{"compound": "KCeCl5", "space_group": "C2/c", "method": "r2SCAN+rVV10", "K/G": 1.72, "longitudinal sound velocity [km/s]": 2.66, "shear-wave speed c_s [km/s]": 1.52, "average speed of sound [km/s]": 1.69, "θ_D [K]": 161, "lower limit of lattice thermal conductivity [W m-1 K-1]": 0.33}
{"compound": "MnFe3S4", "space_group": "P-43m", "method": "r²SCAN", "K/G": 1.67, "longitudinal sound velocity [km/s]": 4.24, "shear-wave speed c_s [km/s]": 2.45, "average speed of sound [km/s]": 2.72, "θ_D [K]": 299, "lower limit of lattice thermal conductivity [W m-1 K-1]": 0.69}